Simulation summary

AM05 predicts that Ni2VGa (space group Fm-3m) has a magnetic moment of 0.00 μB per formula unit.